{"compound": "amorphous Ta0.5Tm0.5O1.71N0.19/4H-SiC heterojunction", "method": "r²SCAN", "remark": "a learned potential made the glass", "insulator density [g/cm³]": 8.53, "insulator's optical permittivity": 4.23}
{"compound": "amorphous Al2Hf2O7/4H-SiC heterojunction", "method": "r²SCAN", "remark": "a learned potential made the glass", "insulator density [g/cm³]": 6.54, "insulator's optical permittivity": 3.52}
{"compound": "amorphous Ga0.8Ta0.2O1.7/InAs heterojunction", "method": "r²SCAN", "remark": "a learned potential made the glass; this method failed its lab check", "insulator density [g/cm³]": 5.512, "insulator's optical permittivity": 3.398}
{"compound": "amorphous Y2O3 on Si3Ge", "method": "r²SCAN", "remark": "a learned potential made the glass; this method failed its lab check", "insulator density [g/cm³]": 4.997, "insulator's optical permittivity": 3.810}
{"compound": "amorphous Lu2O3 on monolayer WSe2", "method": "r²SCAN", "remark": "a learned potential made the glass; this method failed its lab check", "insulator density [g/cm³]": 9.266, "insulator's optical permittivity": 3.665}
{"compound": "amorphous Hf2P2O9/GaN heterojunction", "method": "r²SCAN", "remark": "a learned potential made the glass", "insulator density [g/cm³]": 4.495, "insulator's optical permittivity": 2.609}